Calculated properties

Within PBE, CsZnSb (P63/mmc) is found to have a formation energy of -0.4 eV per atom.
ReC2 (P63/mmc) was studied in PET-OMat-S (machine-learned potential), where its formation energy equals 1.3 eV per atom.